Computed values

TiNb2TaCo4Si4 in #25 by PBEsol -> cell volume V (Z = 1) 157.1 Å³, volume per atom 13.09 Å³
Ir5Rh in #25 by PBE -> conventional cell volume (Z = 2) 173.7 Å³
Na2Cu2ZrO4 in #12 by HSE06 -> cell volume V 235.2 Å³, number of formula units Z 2, volume per atom 13.06 Å³
LiPt4Au2Cd in #47 by LDA -> volume of the unit cell (8 atoms) 122.7 Å³